Simulation summary

Task: estimate the PBEsol with the coupling to phonons result for Sc4Pd3Cu intermetallic (P4/mmm).
Answer: linear specific heat coefficient 15.17 mJ/(mol K²)

Q: What does PBEsol with the coupling to phonons give for the titanium nitride Ti4N3 (Cmmm)?
A: The linear specific heat coefficient is 12.51 mJ/(mol K²).

Q: What does PBEsol with the coupling to phonons give for the zirconium niobium boride ZrNbB4 (P6/mmm)?
A: The linear specific heat coefficient is 4.27 mJ/(mol K²).